| formula | space group | theory | volume of the conventional unit cell (8 atoms) [Å³] |
|---|---|---|---|
| Cd2SSe | Pmn21 | DFT-PBEsol | 209.9 |